ordered Ge0.5Si0.5O2 (No. 31) | DFT (PBEsol) | unit cell volume (12 atoms) 103.5 Å³
Ba2La4SO7 (No. 160) | DFT (PBEsol) | unit cell volume (hexagonal axes) 883.8 Å³ | number of formula units Z 3 | volume per atom 21.04 Å³
Lu6FeSn2 (No. 189) | DFT (r2SCAN) | unit cell volume (9 atoms) 229.0 Å³
In5Sb4Bi (No. 44) | MACE-MPA-0 (machine-learned potential) | unit cell volume 734.5 Å³ | number of formula units Z 2
In4B2P3As3 (No. 156) | DFT (PBEsol) | unit cell volume 262.1 Å³ | number of formula units Z 1
BiCu3SnS4 (No. 8) | r2SCAN+rVV10 | unit cell volume (144 atoms) 2991 Å³
CaCoCH (No. 131) | DFT (r2SCAN) | unit cell volume (Z = 2) 92.96 Å³
calcium zirconium selenide (No. 12) | DFT (r2SCAN) | unit cell volume 563.4 Å³ | number of formula units Z 4
Y2ScGaN4 (No. 160) | DFT (PBEsol) | unit cell volume (hexagonal axes, 24 atoms) 294.5 Å³
KScO2 (No. 166) | hybrid DFT (HSE06) | unit cell volume (hexagonal axes) 163.9 Å³ | number of atoms in the cell 12
Sr2TaO4 (No. 139) | r2SCAN+rVV10 | unit cell volume (14 atoms) 202.0 Å³
Ba2Pt (No. 166) | DFT (PBEsol) | unit cell volume (hexagonal axes, 9 atoms) 383.1 Å³ | volume per atom 42.57 Å³
Ru2VO4F2 (No. 58) | r2SCAN+U | unit cell volume (Z = 2) 197.1 Å³
BaSb2Se4 (No. 63) | r2SCAN+rVV10 | unit cell volume 811.7 Å³ | number of atoms in the cell 28
RuPSe (P21/c) | DFT (PBEsol) | unit cell volume 192.5 Å³ | number of atoms in the cell 12 | volume per atom 16.04 Å³
hafnium(IV) oxide (No. 137) | DFT (PBE) | unit cell volume (6 atoms) 67.97 Å³